Computed values

| compound | space group | theory | volume [Å³ per atom] |
|---|---|---|---|
| CaRh4Si2 | P42/mnm | r2SCAN | 15.4 |
| zirconium gallium carbide (Zr$_2$GaC) | C2/m, #12 | PBEsol | 16.5 |
| calcium technetium iridium silicide (CaTcIrSi$_2$) | I-4m2, #119 | r2SCAN | 17.1 |
| Cd3ZnS4 | P-43m | PBEsol | 23.3 |